First-principles data

[r²SCAN] LaRu2AsN (Cmcm): quadrupole coupling size (Ru) = 37.3 MHz, highest NQR line (Ru) = 11.1 MHz, field gradient Vzz (As) = 0.52 ×10²¹ V/m², field gradient's asymmetry (As) = 0.51, quadrupole coupling size (As) = 3.88 MHz, highest NQR line (As) = 2.02 MHz
[r²SCAN] ScNb2O6 (scandium niobium oxide) (P21/c): quadrupole coupling size (Nb) = 22.5 MHz, highest NQR line (Nb) = 3.70 MHz
[r²SCAN] Sr2RuRhGe2 (strontium ruthenium rhodium germanide) (P-4m2): quadrupole coupling size (Ge) = 9.60 MHz, highest NQR line (Ge) = 1.60 MHz
[r²SCAN] La4ZnGa2 intermetallic (R-3m): quadrupole coupling size (Ga) = 0.635 MHz, highest NQR line (Ga) = 0.318 MHz
[r²SCAN] ZrCrB4 (zirconium chromium boride) (Cmmm): quadrupole coupling size (Cr) = 6.61 MHz, highest NQR line (Cr) = 3.52 MHz
[r²SCAN] LiLa2IrO6 (lithium lanthanum iridium oxide) (P21/c): quadrupole coupling size (La) = 49.6 MHz, highest NQR line (La) = 10.4 MHz
[r²SCAN] Mg2Hf2Rh3 intermetallic (R-3m): quadrupole coupling size (Hf) = 1671 MHz, highest NQR line (Hf) = 358 MHz
[r²SCAN] Zr2VAgN (zirconium vanadium silver nitride) (P4/mmm): quadrupole coupling size (V) = 13.3 MHz, highest NQR line (V) = 2.84 MHz, field gradient Vzz (Ag) = -1.36 ×10²¹ V/m², field gradient's asymmetry (Ag) = 0.00, field gradient Vzz (N) = -0.50 ×10²¹ V/m², field gradient's asymmetry (N) = 0.00